{"formula": "indium metal", "sg": "Pm-3m, No. 221", "xc": "PET-MAD-S 1.6 (machine-learned potential)", "unit cell volume [Å³]": 27.65, "number of atoms in the cell": 1, "volume per atom [Å³]": 27.65}